crystal	space group	theory	electron band mass [mₑ]
Rb2HPO4·2H2O	#14	r²SCAN	0.49